{"formula": "Cs2Pa3ReO12", "sg": "R-3m", "xc": "r²SCAN", "hole mass (in the ab plane) [m_e]": 3.1, "hole mass (along c) [m_e]": 2.8}
{"formula": "Ba₂MnPt₄Sn₃", "sg": "P4̄m2", "case": "119Sn Mössbauer effect", "xc": "r²SCAN", "mean isomer shift against CaSnO3 or SnO2 [mm/s]": 1.75}
{"formula": "GeSCl₂", "sg": "Pnna", "xc": "r2SCAN+rVV10", "volume [Å³ per atom]": 26.8}
{"formula": "Tb₄FeCr₃O₁₂", "sg": "P1̄", "case": "temperature: 300", "xc": "Boltzmann equation in r2SCAN+rVV10", "remark": "without scattering by spins", "mean lattice thermal conductivity in r2SCAN with dispersion forces at 300 K [W/(m K)]": 8, "lattice thermal conductivity in its worst direction at 300 K by the Boltzmann equation in r2SCAN [W/(m K)]": 7.83, "ratio of the best direction's lattice thermal conductivity to the worst's at 300 K by the Boltzmann equation in r2SCAN": 1.06}
{"formula": "CrNiPt₆", "sg": "P4/mmm", "xc": "r²SCAN", "volume [Å³ per atom]": 14.6}
{"formula": "Ti4AgAl5", "sg": "P4/mmm", "xc": "LDA (VWN)", "density of states within about 0.2 eV of the Fermi level [states/eV per atom]": 0.767}
{"formula": "Sr₂AlNbO₆", "sg": "Fm3̄m", "case": "(110) plane strained biaxially by +1%, remaining dimensions unchanged", "xc": "PBEsol", "energy relative to the unstrained cell [meV/atom]": 3.101, "mean in-plane stress, positive in tension [GPa]": 4.144}
{"formula": "KAgAl₂S₄", "sg": "I4̄2m", "xc": "PBEsol", "theoretical band gap [eV]": 1.75}